compound	symmetry	functional	result
Ir3Mn	I4/mmm	r2SCAN meta-GGA	conventional cell volume 111.5 Å³; number of formula units Z 2
MnCoK2S4	Fddd	r2SCAN meta-GGA	unit cell volume 1566 Å³; number of atoms in the cell 64
Ag2Au7Cu	Pm	HSE06 hybrid DFT	volume of the conventional unit cell (10 atoms) 170.5 Å³
Al4NiMnY2	Amm2	r2SCAN meta-GGA	volume of the conventional unit cell 295.4 Å³; number of atoms in the cell 16
IrRu2Pt2CuO12	Cmmm	r2SCAN meta-GGA	unit-cell volume 379.1 Å³; number of atoms in the cell 36
Mo2Hf2C3	C2/m	r2SCAN meta-GGA	unit cell volume 178.1 Å³; number of atoms in the cell 14
ZrSeS	P3m1	r²SCANh	cell volume V 76.17 Å³; number of formula units Z 1
YClI2	C2/m	r²SCAN+D3(BJ)	unit-cell volume (16 atoms) 648.2 Å³
Co3Pt2Si10	C2/m	DFT (PBEsol)	volume of the conventional unit cell 413.4 Å³; number of atoms in the cell 30
Al3Ga5Te8	P3m1	PET-OMat-S+D3(BJ) (machine-learned potential)	unit cell volume 480.4 Å³; number of formula units Z 1
Be2Ta3	P4/mbm	r2SCAN meta-GGA	volume of the unit cell 140.7 Å³; number of atoms in the cell 10
Ag5PO4Se	P4/nmm	r2SCAN meta-GGA	unit-cell volume 344.3 Å³; number of formula units Z 2; volume per atom 15.65 Å³
WZnLuLiO6	P21	r²SCANh	unit cell volume 217.4 Å³; number of atoms in the cell 20
layered perovskite Sr2RuO4	I4/mmm	optB88-vdW	cell volume (14 atoms) 192.6 Å³
Zn2IrSr	P63/mmc	DFT (PBEsol)	volume of the unit cell (Z = 2) 168.0 Å³
WS2	P-6m2	r²SCAN+rVV10	unit-cell volume (3 atoms) 59.40 Å³